Simulation summary

KRuO3 (R-3m) / DFT-PBEsol / volume of the unit cell (hexagonal axes, 30 atoms) 422.9 Å³
kermesite (Sb2OS2) (P-1) / r2SCAN+rVV10 / conventional cell volume 445.2 Å³ / number of atoms in the cell 20
Li2MnPt9 (P4/mmm) / DFT-r2SCAN / unit cell volume (Z = 1) 174.1 Å³
Sr₂Hf₃O₈ (C2/m) / r2SCAN0 / cell volume 390.5 Å³ / number of atoms in the cell 26
Rb₂SeI₆ (Fm-3m) / DFT-r2SCAN / unit cell volume (36 atoms) 1524 Å³ / volume per atom 42.33 Å³
ZnCr₂Se₄ (Fd-3m) / DFT-PBE / unit cell volume (Z = 8) 1187 Å³ / volume per atom 21.20 Å³
MnCo₅Ni₂ (I4/mmm) / DFT-HSE06 / volume of the conventional unit cell 188.7 Å³ / number of atoms in the cell 16
Rb₂TeCl₆ (rubidium hexachlorotellurate) (Fm-3m) / DFT-r2SCAN / volume of the unit cell 1096 Å³ / number of formula units Z 4 / volume per atom 30.44 Å³